compound & space group & system & functional & remark & result \\
\hline
IrPdCuAl & F-43m, No. 216 & - & LAK & - & D(E) averaged from about 0.2 eV below to about 0.2 eV above E$_{F}$ 0.354 states/eV per atom; average band velocity magnitude at E$_{F}$ 5.824 10⁵ m/s \\
TiCoSi & P-62m, No. 189 & +2.4% uniaxial strain along [11-20] & HISS & - & D(E) averaged from about 0.2 eV below to about 0.2 eV above E$_{F}$ 0.360 states/eV per atom; energy relative to the unstrained structure 6.841 meV atom⁻¹; σ$_{uniaxial}$ (tensile > 0) 7.196 GPa \\
(001) Ni$_{4}$CuSe$_{8}$ surface & F-43m, No. 216 & 4.9 Å film & HSE06 & - & D(E) averaged from about 0.2 eV below to about 0.2 eV above E$_{F}$ 0.312 states/eV per atom \\
BaAg2Al & Cmcm & - & LDA & - & D(E) averaged from about 0.2 eV below to about 0.2 eV above E$_{F}$ 0.634 states/eV per atom \\
Ge$_{3}$S$_{3}$SeTe$_{2}$ & P31m, No. 157 & - & rVV10 & - & D(E) averaged from about 0.2 eV below to about 0.2 eV above E$_{F}$ 0.790 states/eV per atom \\
ZrMo$_{2}$Se$_{4}$Te$_{2}$ & P3m1, No. 156 & - & rev-vdW-DF2 & - & D(E) averaged from about 0.2 eV below to about 0.2 eV above E$_{F}$ 0.495 states/eV per atom \\
Ti$_{2}$Rh & I4/mmm, No. 139 & -3.6% biaxial strain in the (001) plane & GW (G₀W₀@PBEsol) & doubtful: the average over energy may be far from the value at the Fermi level itself, and can even change the other way & D(E) averaged from about 0.2 eV below to about 0.2 eV above E$_{F}$ 0.428 states/eV per atom \\
Ca2CdAuZn4 & Pm & - & rMS-RPBEl & - & D(E) averaged from about 0.2 eV below to about 0.2 eV above E$_{F}$ 0.494 states/eV per atom \\